First-principles data

Q: What does BEEF-vdW give for Rb4Li2BiSb in Amm2, #38?
A: The volume of the unit cell (Z = 2) is 682.9 Å³ and the volume per atom is 42.68 Å³.

Q: What does DFT (r2SCAN) give for MgMn3CoNi3 in Pmmm, #47?
A: The volume of the unit cell (8 atoms) is 99.12 Å³ and the volume per atom is 12.39 Å³.

Q: What does LAK give for Ag3AuO2 in R-3m, #166?
A: The volume of the unit cell (hexagonal axes, 18 atoms) is 345.5 Å³.

Task: estimate the SevenNet-0 (machine-learned potential) result for NiAgIn4 in I422.
Answer: volume of the unit cell (Z = 2) 254.6 Å³ and volume per atom 21.22 Å³

Task: estimate the DFT (r2SCAN) result for BaSrRu2O6 in Imm2.
Answer: volume of the unit cell 252.1 Å³ and number of formula units Z 2

Task: estimate the PBEsol+D3(BJ) result for In5GaAsP2Sb3 in Pm.
Answer: volume of the unit cell 345.1 Å³ and number of formula units Z 1

Q: What does DFT (PBE) give for Pb2F2ClBr in P4mm?
A: The volume of the unit cell (Z = 1) is 134.7 Å³ and the volume per atom is 22.44 Å³.

Q: What does r2SCAN+rVV10 give for moncheite (PtTe2)?
A: The volume of the unit cell (3 atoms) is 74.97 Å³.

Task: estimate the DFT (PBEsol) result for SiGe2 in P3m1.
Answer: volume of the unit cell (Z = 4) 261.2 Å³ and volume per atom 21.77 Å³

Task: estimate the GFN1-xTB (tight binding) result for NbSSe in P-6m2, #187.
Answer: volume of the unit cell 99.45 Å³ and number of atoms in the cell 6

Q: What does PET-OMAD-S (machine-learned potential) give for ordered Al0.875In0.125Sb0.875As0.125 in Cm, #8?
A: The volume of the unit cell (32 atoms) is 924.2 Å³.

Q: What does PET-MAD-S 1.6 (machine-learned potential) give for ordered Sn0.5Ge0.5 in P63mc, #186?
A: The volume of the unit cell (4 atoms) is 116.2 Å³.

Q: What does r2SCAN+D4 give for V2O5·H2O in P1, #1?
A: The volume of the unit cell is 104.9 Å³ and the number of formula units Z is 1.

Q: What does DFT (r2SCAN) give for ScHfAu6 in Pmm2?
A: The volume of the unit cell is 143.6 Å³ and the number of formula units Z is 1.

Q: What does DFT (PBEsol) give for NbV5Ni2 in P-4m2, #115?
A: The volume of the unit cell (8 atoms) is 103.1 Å³.

Q: What does DFT (PBE) give for Pt5ZnAs in P4/mmm, #123?
A: The volume of the unit cell is 112.5 Å³ and the number of atoms in the cell is 7.

Task: estimate the DFT (r2SCAN) result for ScZr3N4 in Pm-3m, #221.
Answer: volume of the unit cell (Z = 1) 94.96 Å³

Task: estimate the HISS result for BaSiF6 in R-3m, #166.
Answer: volume of the unit cell (hexagonal axes, Z = 3) 315.3 Å³

Q: What does DFT (r2SCAN) give for ordered Hg0.5Cd0.5S2C2N2 in I-4, #82?
A: The volume of the unit cell (28 atoms) is 573.2 Å³.

Task: estimate the MACE-MPA-0+D3(BJ) (machine-learned potential) result for Sn2S3Se in Cm, #8.
Answer: volume of the unit cell 276.0 Å³, number of formula units Z 2 and volume per atom 23.00 Å³

Q: What does rSCAN give for zinc-blende ZnSe in F-43m?
A: The volume of the unit cell is 180.8 Å³ and the number of atoms in the cell is 8.

Task: estimate the r2SCAN+U result for CuMgNi2O4 in I4/mcm, #140.
Answer: volume of the unit cell 296.3 Å³ and number of atoms in the cell 32

Task: estimate the DFT (r2SCAN) result for Li3Mg2Zr2B2 in P-6m2, #187.
Answer: volume of the unit cell (9 atoms) 166.7 Å³

Task: estimate the hybrid DFT (HSE06) result for BiTlSeTe in P-6m2, #187.
Answer: volume of the unit cell 261.2 Å³ and number of atoms in the cell 8